Simulation summary

DFT (r2SCAN) run on Ca₂Mg₃Al [R-3m] finished: cell volume per atom = 26.2 Å³ per atom
hybrid DFT (HSE06) run on YGaO3 [Pm-3m] finished: cell volume per atom = 10.9 Å³ per atom
r2SCAN+rVV10 run on TlLaGa4I8 [I-4] finished: cell volume per atom = 36.0 Å³ per atom
DFT (r2SCAN) run on TiW₂MoSi₈ [Cmmm] finished: cell volume per atom = 13.5 Å³ per atom
optB86b-vdW run on Ba₂ZrS₄ [I4/mmm] finished: cell volume per atom = 27.5 Å³ per atom
SevenNet-l3i5 (machine-learned potential) run on PdSeO₄ [C2/c] finished: cell volume per atom = 17.0 Å³ per atom
DFT-PBEsol run on LiAgZn₂ [Fm-3m] finished: cell volume per atom = 14.4 Å³ per atom
DFT (r2SCAN) run on Ag₃HfBr₂F₆ [C2/m] finished: cell volume per atom = 18.3 Å³ per atom
DFT (r2SCAN) run on PbTiO4 [I41md] finished: cell volume per atom = 12.2 Å³ per atom
PET-OMat-S+D3(BJ) (machine-learned potential) run on Rb₅CuSb₂ [R-3m] finished: cell volume per atom = 38.7 Å³ per atom
DFT (r2SCAN) run on Au₃Hg [P6₃/mmc] finished: cell volume per atom = 18.4 Å³ per atom
r2SCAN+rVV10 run on Ba₄Pt₂Br [R-3m] finished: cell volume per atom = 39.0 Å³ per atom